Computed values

## C16H30Cl4N4O2U (space group P-1)
r2SCAN+rVV10 shifted to the HSE06 gap results
refractive index at 589 nm nearly normal to the bc plane: 1.62
refractive index for 589 nm light polarised at an angle of 27° to the b-axis: 1.70
n (λ = 589 nm, E at 42° to c): 1.73

## TiLiCs2Cl6 (space group Immm)
r2SCAN+U+rVV10 shifted to the HSE06 gap results
a-axis refractive index at 589 nm: 1.84
nb(589 nm): 1.83
refractive index nc at 589 nm: 1.81

## C11H13ClN2O (space group P-1)
r2SCAN+rVV10 shifted to the HSE06 gap results
refractive index at 589 nm for light polarized at 20° to a: 1.54
refractive index for 589 nm light polarised at an angle of 31° to the b-axis: 1.90
refractive index for 589 nm light polarised at an angle of 59° to the b-axis: 2.04

## CdTlSeCl (space group P3m1)
r2SCAN+rVV10 shifted to the HSE06 gap results
ordinary refractive index at 589 nm: 2.58
refractive index nc at 589 nm: 2.46

## AmS2Cl2 (space group C2/m)
r2SCAN+rVV10 shifted to the HSE06 gap results
refractive index at 589 nm for light polarized at 53° to a: 1.18
nb(589 nm): 1.49
n (λ = 589 nm, E at 26° to c): 2.06

## BaSc2Ge3O10 (space group P21/m)
r2SCAN shifted to the HSE06 gap results
nb(589 nm): 1.83
n (λ = 589 nm, E at 44° to c): 1.85
refractive index at 589 nm for light polarized at 26° to a: 1.88

## Mo2PrSbO9 (space group C2/c)
r2SCAN shifted to the HSE06 gap results
nb(589 nm): 2.04
n (λ = 589 nm, E at 60° to c): 2.05
refractive index at 589 nm for light polarized at 26° to a: 2.08

## ULi2Rb3Br9 (space group P-3m1)
r2SCAN+U shifted to the HSE06 gap results
ordinary refractive index at 589 nm: 1.77
refractive index nc at 589 nm: 1.78

## ReCeBa2O6 (space group C2/m)
r2SCAN+U shifted to the HSE06 gap results
refractive index at 589 nm nearly normal to the bc plane: 2.74
n (λ = 589 nm, E at 44° to c): 2.87
refractive index for 589 nm light polarised at an angle of 44° to the b-axis: 4.17

## MgCr2S4 (space group P-3m1)
r2SCAN+rVV10 shifted to the HSE06 gap results
ordinary refractive index at 589 nm: 3.26
refractive index nc at 589 nm: 3.04

## OsBa3N3 (space group P63/m)
r2SCAN shifted to the HSE06 gap results
ordinary refractive index at 589 nm: 2.24
refractive index nc at 589 nm: 2.13

## KNbO2F2 (space group P21/m)
r2SCAN shifted to the HSE06 gap results
n (λ = 589 nm, E at 30° to c): 1.70
nb(589 nm): 1.82
refractive index at 589 nm for light polarized at 16° to a: 1.90

## MgGeSb2 (space group I-42d)
r2SCAN+rVV10 shifted to the HSE06 gap results
ordinary refractive index at 589 nm: 3.70
refractive index nc at 589 nm: 3.16

## C13H16O4 (space group P21)
r2SCAN+rVV10 shifted to the HSE06 gap results
nb(589 nm): 1.60
n (λ = 589 nm, E at 44° to c): 1.66
refractive index at 589 nm for light polarized at 38° to a: 1.73

## ScRbS2 (space group R-3m)
r2SCAN shifted to the HSE06 gap results
ordinary refractive index at 589 nm: 2.41
refractive index nc at 589 nm: 2.25

## Sm2PmK3O6 (space group C2/m)
r2SCAN shifted to the HSE06 gap results
RI (λ = 589 nm, ⊥ ab plane): 1.80
a-axis refractive index at 589 nm: 1.89
nb(589 nm): 1.89

## TlCsSiTe2S (space group C2/m)
r2SCAN+rVV10 shifted to the HSE06 gap results
nb(589 nm): 2.64
n (λ = 589 nm, E at 9° to c): 2.75
refractive index at 589 nm nearly normal to the bc plane: 2.80

## HoSm2K3Te6 (space group C2/m)
r2SCAN+rVV10 shifted to the HSE06 gap results
RI (λ = 589 nm, ⊥ ab plane): 2.59
nb(589 nm): 2.92
a-axis refractive index at 589 nm: 2.92

## Bi2In2Cs2O (space group C2/m)
r2SCAN+rVV10 shifted to the HSE06 gap results
refractive index at 589 nm normal to the bc plane: 2.97
refractive index nc at 589 nm: 3.68
nb(589 nm): 4.75

## KAsO3 (space group P-1)
r2SCAN shifted to the HSE06 gap results
n (λ = 589 nm, E at 38° to c): 1.60
n (λ = 589 nm, E at 52° to c): 1.60
refractive index at 589 nm for light polarized at 38° to a: 1.64

## LaAuO2 (space group P63/mmc)
r2SCAN shifted to the HSE06 gap with spin–orbit coupling results
ordinary refractive index at 589 nm: 2.28
refractive index nc at 589 nm: 2.19

## ZnCa3ON2 (space group P4/mmm)
r2SCAN shifted to the HSE06 gap results
ordinary refractive index at 589 nm: 2.22
refractive index nc at 589 nm: 2.77

## (C8H14N2)Cl2 (space group P-1)
r2SCAN+rVV10 shifted to the HSE06 gap results
refractive index at 589 nm for light polarized at 35° to a: 1.61
refractive index for 589 nm light polarised at an angle of 21° to the b-axis: 1.83
n (λ = 589 nm, E at 30° to c): 1.88

## NbEuBa2O6 (space group C2/c)
r2SCAN shifted to the HSE06 gap results
n (λ = 589 nm, E at 26° to c): 2.00
nb(589 nm): 2.01
refractive index at 589 nm for light polarized at 45° to a: 2.02